HSE06 run on Cd(BF4)Br [C2/m] finished: theoretical bandgap = 4.70 eV
r²SCAN run on Na2SnS2F2 [C2/m] finished: formation energy relative to the convex hull = 23 meV per atom, E_coh per atom = 3.74 eV/atom, crystallographic density Dx = 3.45 g/cm3, heat of formation with spin-orbit effects included = -1.871 eV/atom